{"compound": "intermetallic La5Au2Sn", "space_group": "I4/mcm, no. 140", "method": "r2SCAN", "states at the Fermi level [per eV per atom]": 0.85}
{"compound": "manganese iron gallium carbide (Mn2Fe4Ga2C)", "space_group": "P4/mmm, no. 123", "method": "r2SCAN", "states at the Fermi level [per eV per atom]": 0.50}
{"compound": "titanium iron antimonide (Ti4FeSb2)", "space_group": "I4/mcm, no. 140", "method": "r2SCAN", "states at the Fermi level [per eV per atom]": 0.56}
{"compound": "BaPdAu11", "space_group": "C2/m", "method": "r2SCAN", "states at the Fermi level [per eV per atom]": 0.28}
{"compound": "Zr4Zn2N", "space_group": "Fd-3m", "method": "r2SCAN", "states at the Fermi level [per eV per atom]": 0.73}
{"compound": "intermetallic BaCu9Sn4", "space_group": "I4/mcm, no. 140", "method": "r2SCAN", "states at the Fermi level [per eV per atom]": 0.18}
{"compound": "Ca2TiNi3As4", "space_group": "P-4m2", "method": "r2SCAN", "states at the Fermi level [per eV per atom]": 0.39}
{"compound": "intermetallic Y2ZnIn3", "space_group": "P6_3/mmc, no. 194", "method": "r2SCAN", "states at the Fermi level [per eV per atom]": 0.43}
{"compound": "intermetallic Hf6CoPt2", "space_group": "Amm2, no. 38", "method": "r2SCAN", "states at the Fermi level [per eV per atom]": 0.86}
{"compound": "lanthanum zinc aluminum germanide (La2Zn3AlGe4)", "space_group": "P-4m2, no. 115", "method": "r2SCAN", "states at the Fermi level [per eV per atom]": 0.30}
{"compound": "intermetallic BaBi2", "space_group": "C2/m, no. 12", "method": "r2SCAN+rVV10", "states at the Fermi level [per eV per atom]": 0.47}
{"compound": "intermetallic TiNi2Pt", "space_group": "Cmcm, no. 63", "method": "r2SCAN", "states at the Fermi level [per eV per atom]": 0.23}